formula  symmetry  system  method  remark  result  measured
monoclinic Ba2Mn2As2O  C2/m  -  DFT (r2SCAN)  -  shear modulus 33.5 GPa; tensile modulus 83.3 GPa; Poisson ratio 0.24; density 5.65 g/cm3; B 53.7 GPa; universal anisotropy index A^U 0.46  -
rhombohedral Sr6CaSn(BO3)6  R-3  electrons  HSE06 + SOC  -  Seebeck coefficient at 600 K and a carrier concentration of 1e+18 cm⁻³ -526 uV/K; Seebeck coefficient at 600 K and a carrier concentration of 1e+19 cm⁻³ -330 uV/K; Seebeck coefficient at 600 K and a carrier concentration of 1e+20 cm⁻³ -149 uV/K; Seebeck coefficient at 600 K and a carrier concentration of 1e+21 cm⁻³ -31 uV/K  -
rhombohedral ordered MgTe0.5Se0.5  R3m  -  diffusion Monte Carlo on cohesion (with LDA's fixed nodes, against r2SCAN)  -  DMC correction to E_coh 0.02 eV/atom  -
monoclinic Ti4Pd20AgAu11In4  P2  -  DFT (r2SCAN)  -  bulk elastic modulus 166 GPa  -
KMgCoH6  P312  -  DFT (r2SCAN)  -  dE_g/dP 20.8 meV/GPa; calculated change in band gap per unit volumetric strain -0.68 eV; calculated rate of change of the minimum vertical gap with the natural logarithm of volume -0.72 eV; B 32.6 GPa  -
MgBeZnSe3  P3m1  +3.6% shear strain between [1-100] and [0001]  DFT (r2SCAN)  -  lowest zone-center optical phonon frequency (negative if imaginary) 46.23 1/cm; mean high-frequency relative permittivity 5.351; polarization-averaged long-wavelength refractive index 2.313  -
V2WFe  Fm-3m  -  hybrid DFT (HSE06)  doubtful  mean carrier speed at the Fermi energy 3.460 10⁵ m/s  -
CsLiCeCl5  C2/c  -  r2SCAN+U  -  heat of formation -2.4 eV/atom  -
orthorhombic TaNi2Al  Immm  -  hybrid DFT (HSE06)  -  calculated electronic band gap 0.0 eV  TaNi2Al (Heusler, Fm-3m): band gap 0 eV (a metal, no gap)
orthorhombic Y2ScInN4  Pmm2  -  PET-OMat-S (machine-learned potential)  -  lowest zone-center optical phonon frequency (negative if imaginary) 77.84 1/cm  -
wolframite-type InVO4  P2/c  -  r2SCAN0  -  calculated lowest direct bandgap 4.051 eV  -
tetragonal BaSiN2  I-42d  -  LAK  -  hole eff. mass (directional harmonic avg.) 0.768 m₀  -
hexagonal ordered Ta0.5Nb0.5Se2  P-6m2  -  hybrid DFT (HSE06)  -  maximum absolute local magnetic moment on Nb (atomic-sphere integration) 0.60 Bohr magnetons; maximum absolute local magnetic moment on Ta (atomic-sphere integration) 0.42 Bohr magnetons  -
orthorhombic Ca2PbSe3  Immm  -  r2SCAN+rVV10  -  average Bader volume of Ca 14.1 Å^3; average Bader volume of Pb 24.8 Å^3; average Bader volume of Se 36.4 Å^3  -
Li2CrO4  R-3  holes  HSE06 + SOC  The holes are so heavy that they may hop rather than move in bands, which the calculation assumes  Seebeck coefficient at 600 K and a carrier concentration of 1e+18 cm⁻³ 820 uV/K; Seebeck coefficient at 600 K and a carrier concentration of 1e+19 cm⁻³ 621 uV/K; Seebeck coefficient at 600 K and a carrier concentration of 1e+20 cm⁻³ 423 uV/K; Seebeck coefficient at 600 K and a carrier concentration of 1e+21 cm⁻³ 225 uV/K  -
Hg3O2Cl2  P21/c  -  r2SCAN + SOC  The undoped crystal's own electrons and holes change the coefficient by 10 μV/K or more up to 10¹⁹ per cm³ at 600 K and up to 10²⁰ at 900 K, and the second set's often at heavier doping and lower temperature too. Those values, of which some even have their sign reversed, hang on the gap, and on giving electrons and holes the same relaxation time. r2SCAN usually makes a gap too narrow. HSE06 gives these bands a gap of 1.29 eV  electrical conductivity per relaxation time σ/τ of the undoped material at room temperature 0.00012 ×10¹⁸ per Ω m s; electrical conductivity per relaxation time σ/τ of the undoped material at 600 K 0.058 ×10¹⁸ per Ω m s; electrical conductivity per relaxation time σ/τ of the undoped material at 900 K 0.56 ×10¹⁸ per Ω m s  -